DFT results

Within r2SCAN meta-GGA, Sc3InCN (space group P-3m1, no. 164) is found to have a unit cell volume of 191.8 Å³, a number of formula units Z of 2 and a volume per atom of 15.98 Å³. Within r2SCAN meta-GGA, Ag6AsPSe8 (space group Pm, no. 6) is found to have a unit cell volume of 397.0 Å³ and a number of atoms in the cell of 16. Ga2AlPAs2 (space group P3m1, no. 156) was studied in GFN1-xTB (tight binding), where its unit cell volume (Z = 1) equals 137.0 Å³. Within r2SCAN meta-GGA, IrZnGa2 (space group P4_2/mnm, no. 136) is found to have a unit cell volume (16 atoms) of 280.5 Å³. Sn2SeS3 (space group P1, no. 1) was studied in PET-MAD-S 1.6 (machine-learned potential), where its unit cell volume equals 174.3 Å³, its number of formula units Z equals 1 and its volume per atom equals 29.05 Å³. Within mBEEF, Ti2MnRh2AuGa2 (space group P-4m2) is found to have a unit cell volume of 112.4 Å³ and a number of formula units Z of 1. scheelite hafnium germanate was studied in PET-OMat-S (machine-learned potential), where its unit cell volume equals 253.1 Å³ and its number of atoms in the cell equals 24. Within DFT (PBEsol), CaCdMg4Cu4 (space group P-1, no. 2) is found to have a unit cell volume of 187.4 Å³ and a number of atoms in the cell of 10.